Calculated properties

## TlCuSn2S4 (space group Cmcm)
r2SCAN results
ΔE$_{hull}$: 59 meV/atom
atomization energy per atom: 3.46 eV atom⁻¹
total density of states (TDOS) at E$_F$: 0.07 per eV per atom
Sommerfeld constant without mass enhancement: 1.36 mJ/(mol K²)
density ρ: 5.76 g cm⁻³
ΔE$_f$ with SOC: -0.396 eV atom⁻¹

## amorphous 66.4Ta$_2$O$_5$-27.6TiO$_2$-6Nb$_2$O$_5$ (mol%)
r2SCAN+rVV10 results
remark: a learned potential made the glass
S$_{vib}$(300 K): 2.38 k_B per atom
zero point energy E$_{ZP}$: 72.1 meV/atom

## TiCo3, (0001) film, about 8 Å thick
PBEsol+DMFT results
Sommerfeld coefficient γ: 32.052 mJ/(mol K²)

## Zr5Ru6Ga (space group Immm)
r2SCAN results
ΔE$_{hull}$: 0.0 meV/atom
atomization energy per atom: 6.45 eV atom⁻¹
total density of states (TDOS) at E$_F$: 0.21 per eV per atom
Sommerfeld constant without mass enhancement: 5.9 mJ/(mol K²)
density ρ: 9.39 g cm⁻³

## Al$_2$GaPt$_2$NiHf$_3$ (space group Amm2)
r2SCAN results
ΔE$_{hull}$: 17 meV/atom
atomization energy per atom: 5.97 eV atom⁻¹
total density of states (TDOS) at E$_F$: 0.20 per eV per atom
Sommerfeld constant without mass enhancement: 4.14 mJ/(mol K²)
density ρ: 12.25 g cm⁻³
ΔE$_f$ with SOC: -0.957 eV atom⁻¹

## Pr3Pd6Sb5 (space group Pmmn)
r2SCAN results
remark: 4f levels left out
ΔE$_{hull}$: 0.0 meV/atom
total density of states (TDOS) at E$_F$: 0.43 per eV per atom
Sommerfeld constant without mass enhancement: 14.1 mJ/(mol K²)
density ρ: 8.98 g cm⁻³
ΔE$_f$ with SOC: -0.949 eV atom⁻¹

## Ti$_2$PaLi$_2$S$_6$ (space group C2/m)
r2SCAN results
ΔE$_{hull}$: 32 meV/atom
atomization energy per atom: 5.01 eV atom⁻¹
total density of states (TDOS) at E$_F$: 0.20 per eV per atom
Sommerfeld constant without mass enhancement: 5.2 mJ/(mol K²)
density ρ: 4.13 g cm⁻³
ΔE$_f$ with SOC: -1.686 eV atom⁻¹

## amorphous W56N34B10
r2SCAN results
remark: a learned potential made the glass
total density of states (TDOS) at E$_F$: 0.38 per eV per atom
γ$_{bare}$: 1.06 ×10⁻⁴ k_B/K per atom

## monoclinic wolframite-type WCuO$_4$
r2SCAN results
vibrational entropy at 50 K: 7.2 J/(mol K)
vibrational entropy at 100 K: 28.2 J/(mol K)
vibrational entropy at 200 K: 74.4 J/(mol K)
vibrational entropy at 298 K: 114.0 J/(mol K)
vibrational entropy at 600 K: 201.6 J/(mol K)
vibrational entropy at 1000 K: 274.2 J/(mol K)
observed: WCuO4 (P-1): standard entropy 129 J/(mol K) (298 K)

## NbTa$_2$Hf$_2$C$_5$ (space group I4/mmm)
PBEsol+DMFT results
Sommerfeld coefficient γ: 7.01 mJ/(mol K²)

## LuCo2Tl (space group Pmma)
PBEsol, harmonic results
PBEsol first phonon gap edge ratio (upper/lower, 1 if gapless): 1
zero-point vibrational energy calculated with PBEsol: 23.8 meV/atom
phonon entropy at 298 K calculated with the PBEsol functional: 162.0 J/(mol K)

## Y2PdAuGa4 (space group Amm2)
r2SCAN results
ΔE$_{hull}$: 7 meV/atom
atomization energy per atom: 4.19 eV atom⁻¹
total density of states (TDOS) at E$_F$: 0.24 per eV per atom
Sommerfeld constant without mass enhancement: 4.64 mJ/(mol K²)
density ρ: 8.47 g cm⁻³
ΔE$_f$ with SOC: -0.812 eV atom⁻¹

## YPt3Ga4 (space group P4/mmm)
r2SCAN results
ΔE$_{hull}$: 42 meV/atom
atomization energy per atom: 4.92 eV atom⁻¹
total density of states (TDOS) at E$_F$: 0.44 per eV per atom
Sommerfeld constant without mass enhancement: 8.40 mJ/(mol K²)
density ρ: 10.89 g cm⁻³
ΔE$_f$ with SOC: -0.835 eV atom⁻¹

## a-Si$_{0.54}$La$_{0.4}$B$_{0.06}$O$_{0.979}$N$_{0.527}$
r2SCAN+rVV10 results
remark: a learned potential made the glass
S$_{vib}$(300 K): 2.13 k_B per atom
zero point energy E$_{ZP}$: 87.2 meV/atom

## InRuO4 (space group P2/c)
r2SCAN results
molar heat capacity at constant volume at 50 K: 14.4 J/(mol K)
molar heat capacity at constant volume at 100 K: 42.6 J/(mol K)
molar heat capacity at constant volume at 200 K: 87.6 J/(mol K)
molar heat capacity at constant volume at 298 K: 112.8 J/(mol K)
molar heat capacity at constant volume at 600 K: 138.0 J/(mol K)
molar heat capacity at constant volume at 1000 K: 145.2 J/(mol K)

## Ru$_2$LaAlGe$_2$ (space group P4mm)
PBEsol+DMFT results
Sommerfeld coefficient γ: 9.468 mJ/(mol K²)

## CdNi$_2$Sr (space group R$\bar{3}$m)
PBEsol+DMFT results
Sommerfeld coefficient γ: 6.368 mJ/(mol K²)

## cubic Mn$_7$CdO$_{12}$
r2SCAN+U, harmonic results
ω$_{upper}$/ω$_{lower}$ of the lowest-lying phonon gap (r2SCAN+U, 1 if none): 1
r2SCAN+U ZPE: 61.8 meV/atom
vibrational entropy at 298 K (r2SCAN+U): 406 J/(mol K)

## Hf2C (space group Pnma)
r2SCAN results
ΔE$_{hull}$: 57 meV/atom
atomization energy per atom: 7.50 eV atom⁻¹
total density of states (TDOS) at E$_F$: 0.54 per eV per atom
Sommerfeld constant without mass enhancement: 3.84 mJ/(mol K²)
density ρ: 12.44 g cm⁻³
ΔE$_f$ with SOC: -0.720 eV atom⁻¹

## NbN$_2$F$_5$ (space group Imm2)
r2SCAN+rVV10 results
vibrational entropy at 50 K: 40.0 J/(mol K)
vibrational entropy at 100 K: 96.8 J/(mol K)
vibrational entropy at 200 K: 183.2 J/(mol K)
vibrational entropy at 298 K: 244.0 J/(mol K)
vibrational entropy at 600 K: 364.8 J/(mol K)
vibrational entropy at 1000 K: 460.0 J/(mol K)

## Ag$_5$Pd$_4$ (space group I4/mmm)
PBEsol+DMFT results
Sommerfeld coefficient γ: 4.941 mJ/(mol K²)

## Al$_2$Ga$_9$In (space group P4/mmm)
r2SCAN results
ΔE$_{hull}$: 131 meV/atom
atomization energy per atom: 2.80 eV atom⁻¹
total density of states (TDOS) at E$_F$: 0.33 per eV per atom
Sommerfeld constant without mass enhancement: 9.4 mJ/(mol K²)
density ρ: 6.04 g cm⁻³

## HfMnF$_6$ (space group R$\bar{3}$)
r2SCAN+U results
molar heat capacity at constant volume at 50 K: 48.0 J/(mol K)
molar heat capacity at constant volume at 100 K: 98.4 J/(mol K)
molar heat capacity at constant volume at 200 K: 148.8 J/(mol K)
molar heat capacity at constant volume at 298 K: 171.2 J/(mol K)
molar heat capacity at constant volume at 600 K: 191.2 J/(mol K)
molar heat capacity at constant volume at 1000 K: 196.0 J/(mol K)

## Ni$_3$Co$_4$Ti (space group I4/mmm), at 9 gigapascals
PBEsol+DMFT results
Sommerfeld coefficient γ: 101.76 mJ/(mol K²)

## CdMgS$_2$ (space group I$\bar{4}$2d)
r2SCAN results
wavenumber of the lowest-lying optical phonon at the Brillouin zone centre (negative if imaginary): 67.32 cm-1
average linear CTE at 300 K: 4.132 ppm/°C
Grüneisen γ(300 K): 0.481
Cp (300 K): 90.08 J/(mol K)
entropy at 298.15 K: 122.84 J/(mol K)

## ZnCo$_4$ (space group I4/m), at 4 gigapascals
PBEsol+DMFT results
Sommerfeld coefficient γ: 61.10 mJ/(mol K²)

## Ir$_3$La$_2$Ge$_5$ (space group Ibam)
r2SCAN, harmonic results
DFT (r2SCAN) vibrational entropy at T = 298 K: 366 J/(mol K)
r2SCAN frequency of the highest-lying Γ phonon before the LO-TO correction: 265 cm-1
largest imaginary phonon frequency (r2SCAN, given as negative, 0 if none): 0 cm-1
minimum optical phonon frequency at q = 0 (r2SCAN, imaginary given as negative): 67 cm-1
average phonon frequency (r2SCAN): 145 cm-1
r2SCAN zero-point vibrational energy: 27.1 meV/atom

## agmantinite (SnMnAg$_2$S$_4$)
r2SCAN results
molar heat capacity at constant volume at 50 K: 72.0 J/(mol K)
molar heat capacity at constant volume at 100 K: 121.6 J/(mol K)
molar heat capacity at constant volume at 200 K: 169.6 J/(mol K)
molar heat capacity at constant volume at 298 K: 184.8 J/(mol K)
molar heat capacity at constant volume at 600 K: 195.2 J/(mol K)
molar heat capacity at constant volume at 1000 K: 198.4 J/(mol K)

## Nb6InSn (space group Amm2)
r2SCAN results
ΔE$_{hull}$: 21 meV/atom
atomization energy per atom: 5.67 eV atom⁻¹
total density of states (TDOS) at E$_F$: 0.72 per eV per atom
Sommerfeld constant without mass enhancement: 13.68 mJ/(mol K²)
density ρ: 8.76 g cm⁻³
ΔE$_f$ with SOC: -0.137 eV atom⁻¹

## Zn$_2$CdCaSe$_4$ (space group I$\bar{4}$2m)
r2SCAN+rVV10, harmonic results
band-edge frequency ratio f$_{upper}$/f$_{lower}$ of the first phononic bandgap calculated with r2SCAN (1 if no gap exists): 1.04
r2SCAN zero-point vibrational energy: 26.4 meV/atom
DFT (r2SCAN) vibrational entropy at T = 298 K: 314.4 J/(mol K)

## C12H14N4S2 (space group P-1)
r2SCAN+rVV10 results
vibrational entropy at 50 K: 45 J/(mol K)
vibrational entropy at 100 K: 115 J/(mol K)
vibrational entropy at 200 K: 227 J/(mol K)
vibrational entropy at 298 K: 323 J/(mol K)
vibrational entropy at 600 K: 592 J/(mol K)
vibrational entropy at 1000 K: 874 J/(mol K)

## Zn$_2$NiTi (space group I4/mmm)
r2SCAN results
ΔE$_{hull}$: 29 meV/atom
atomization energy per atom: 3.37 eV atom⁻¹
total density of states (TDOS) at E$_F$: 0.45 per eV per atom
Sommerfeld constant without mass enhancement: 4.28 mJ/(mol K²)
density ρ: 7.35 g cm⁻³